{"formula": "Zn2SnSe4", "sg": "P-42m", "xc": "r2SCAN+rVV10", "bulk/shear modulus ratio": 1.84, "P-wave velocity VP [km s⁻¹]": 3.86, "transverse sound velocity [km s⁻¹]": 2.17, "average speed of sound [km s⁻¹]": 2.41, "Debye temperature θD [K]": 245, "κL,min [W m-1 K-1]": 0.53}
{"formula": "WLiNaO4", "sg": "I-4, No. 82", "xc": "G0W0+BSE", "binding energy of the lowest Q = 0 exciton [eV]": 3.699, "lowest optically allowed excitonic transition energy [eV]": 4.688, "BSE refractive index at 589 nm": 1.644}
{"formula": "Al7InP4As4", "sg": "Pm, No. 6", "case": "neutral phosphorus-site vacancy (site 4 of 4), 32-atom simulation cell", "xc": "HSE06", "remark": "doubtful: the run may have ended in a false, metastable or unconverged electronic or spin state", "theoretical maximum gap around the Fermi energy [eV]": 0.677, "total spin moment per cell [μ_B]": 0.000, "largest single-site spin moment (m_max) [μ_B]": 0.000}
{"formula": "Mg12In5Bi2", "sg": "C2/m", "xc": "r2SCAN", "enthalpy of formation [eV per atom]": -0.07}
{"formula": "wolframite-type ScNbO4", "sg": "P2/c", "case": "interstitial H, in the growth that favours it most", "xc": "r2SCAN with HSE06 band edges", "remark": "further charges may be stable", "defect formation energy E^f for a mid-gap Fermi level [eV]": 0.11}
{"formula": "Mg9Si5", "sg": "P63/m", "case": "Pb substituting for Mg (4-fold site), 1 in 18", "xc": "BEEF-vdW", "electronic density of states near the Fermi level (within about 0.4 eV) [states/eV per atom]": 0.178}
{"formula": "AlZnAsSe", "sg": "R3m, No. 160", "xc": "PBEsol", "minimum optical phonon frequency ω_min at the Γ point (imaginary modes negative) [1/cm]": 60.63, "direction-averaged lattice contribution to the thermal conductivity at room temperature [W m-1 K-1]": 17.33, "phonon thermal conductivity κph in the plane normal to c at room temperature [W m-1 K-1]": 18.21, "direction-averaged lattice contribution to the thermal conductivity at room temperature with every element isotopically pure [W m-1 K-1]": 18.08}
{"formula": "AlP", "sg": "P42/mnm, No. 136", "case": "biaxially strained by +3% in the (100) plane", "xc": "PET-OMat-S+D3(BJ) (machine-learned potential)", "E_strain [meV per atom]": 11.29, "average in-plane stress (tensile positive) [GPa]": 3.935}
{"formula": "ZnCdBa2O2S2", "sg": "P3m1, No. 156", "case": "(11-20) surface plane, 6.1 Å slab", "xc": "r2SCAN", "surface formation energy [J/m2]": 0.55}
{"formula": "CaBi2O7B2", "sg": "Pnma, No. 62", "xc": "r2SCAN+rVV10 and r2SCAN", "averaged LO-phonon energy ELO [meV]": 50}
{"formula": "Sn3PtPd4La2", "sg": "P-4m2, No. 115", "xc": "r2SCAN", "spectral width of the hyperbolic regime [eV]": 0.00, "mean interband ε″ (800–2500 nm)": 32}
{"formula": "SnBr4", "sg": "C2/c, No. 15", "case": "at 8 GPa", "xc": "PBEsol+D3", "electron effective mass m* [m_0]": 0.32}